DFT results

Within DFT (PBEsol), orthorhombic CsKS in Pnma is found to have a unit cell volume (Z = 4) of 404.3 Å³.
Within DFT (r2SCAN), rhombohedral BaC2FeO6 in R-3 is found to have a unit cell volume (hexagonal axes) of 372.6 Å³ and a number of atoms in the cell of 30.
Hf2N2O in Cmc21 was studied in DFT (PBEsol) (remark: doubtful), where its unit cell volume equals 394.0 Å³, its number of atoms in the cell equals 20 and its volume per atom equals 19.70 Å³.
tetragonal Cd2GeSb4Si in I-4 was studied in WC, where its unit cell volume (16 atoms) equals 487.9 Å³ and its volume per atom equals 30.49 Å³.
Within r2SCAN+rVV10, monoclinic AgGaSTe in Cc is found to have a unit cell volume of 405.4 Å³, a number of formula units Z of 4 and a volume per atom of 25.34 Å³.
HgS in P3m1 was studied in Stillinger-Weber (force field), where its unit cell volume equals 703.5 Å³, its number of formula units Z equals 14 and its volume per atom equals 25.12 Å³.
Within r2SCAN+rVV10, tetragonal BaLi2Se4Sn in I-42m is found to have a unit cell volume (16 atoms) of 428.3 Å³.
Within DFT (PBEsol), monoclinic CoLiNaO4Sn in P2/m is found to have a unit cell volume of 86.02 Å³ and a number of formula units Z of 1.
hexagonal B2LiNi3 in P6_222 was studied in DFT (r2SCAN), where its unit cell volume equals 170.6 Å³, its number of atoms in the cell equals 18 and its volume per atom equals 9.480 Å³.
cubic CSc3Si in Pm-3m was studied in DFT (LDA), where its unit cell volume (5 atoms) equals 82.12 Å³.
Within DFT (r2SCAN), tetragonal Fe5HfTi4 in P4/mmm is found to have a unit cell volume (10 atoms) of 132.0 Å³.
Within PET-OMat-S (machine-learned potential), tetragonal InNaSe2 in I-42d is found to have a unit cell volume of 507.9 Å³ and a number of atoms in the cell of 16.